formula	symmetry	system	theory	remark	result
cubic O₃SrTi	-	O 1s XPS peak	HSE06	-	BE relative to the VBM 526.40 eV
tetragonal CdKO₂Rb	I4mm	-	HSE06+BSE	-	electron–hole binding energy of the lowest direct excitonic state 1.327 eV; excitation energy of the lowest-lying bright excitonic state 2.288 eV
Nb2RhS6	C2/m	sheet, 2 layers	HSE06+D3(BJ)	doubtful	WF 6.30 eV
Sc2RuMg2	I4/mmm	-	r2SCAN	-	calculated bandgap 0.00 eV
Sr2MgWO6	I4/m	Al on Mg's site, in the growth that favours it most	r²SCAN with HSE06 band edges	further charges may be stable	ΔHf (EF = E_VBM + Eg/2) -1.28 eV
tetragonal AgInMg₂Se₄	I-42m	samarium substituting for silver, in the growth regime where the defect forms most readily	r²SCAN+rVV10 with HSE06 band edges	further charges may be stable	ΔHf (EF = E_VBM + Eg/2) 1.97 eV
Ba2As2O7	Imma	-	r2SCAN	-	ΔHf -1.91 eV/atom
monoclinic Na₅PuS₅	C2/m	-	HSE06	-	calculated minimum vertical gap between the valence and conduction bands 1.38 eV
rock-salt TbN (100)/cubic AlP (100)	-	-	r²SCAN+rVV10	-	work of separation 1.65 J m⁻²; minimum distance across the interface d_min 1.87 Å; interfacial dipole shift -2.26 eV
chalcopyrite ZnSnSb₂ (110)/γ-AgI (110) interface	-	-	r²SCAN+rVV10 with HSE06 band edges	not checked against measurements	valence-band edge of the film above that of the substrate 1.13 eV; conduction-band edge of the film above that of the substrate -0.78 eV
orthorhombic Na₂S₂Zn	Ibam	-	r2SCAN	-	calculated bandgap 3.10 eV
cubic CrSbSe	P2₁3	at T = 300 K	r2SCAN	-	cubic anharmonic force as a percentage of the harmonic force at classical thermal displacements 17; Γ_4ph as a percentage of Γ_total for heat-carrying phonons 4; 100 × κC/(κP + κC) 1
tetragonal HfO₂ (001)/trigonal Ge₂Sb₂Te₅ (0001) interface, lattice match 2	-	-	r²SCAN+rVV10 with HSE06 band edges	-	valence-band edge of the film above that of the substrate -4.00 eV; conduction-band edge of the film above that of the substrate 1.97 eV
tetragonal Al₄Ga₄Mn₄Y	I4/mmm	-	r2SCAN	-	crystal density 5.67 g/cm3; formation energy with respect to competing phases 57 meV per atom; crystal binding energy relative to isolated atoms 3.62 eV/atom; N(EF) 0.45 per eV per atom
orthorhombic BeTe₂Zn	Pmn2₁	zinc antisite on the tellurium site, at (0, 0.86, 0.23) on Wyckoff site 2a, growth optimized to form this defect	r²SCAN+rVV10 with HSE06 band edges	-	ΔHf (EF = E_VBM + Eg/2) 3.18 eV
AgLiSn2Br6	R3	on the lattice of NaLiSn2Br6	PBEsol	-	calculated bandgap 2.41 eV